HgF (I4/mmm, tetragonal)
functional: optB86b-vdW
net magnetic moment μ: 0.00 μB/atom

Ac3AgGeO7 (P63)
functional: r²SCAN
net magnetic moment μ: 0.00 μB/atom

KBH4 (P3m1, trigonal)
functional: r²SCAN
net magnetic moment μ: 0.00 μB/atom

TaI3F6 (C2, monoclinic)
functional: r2SCAN+D4
net magnetic moment μ: 0.00 μB/atom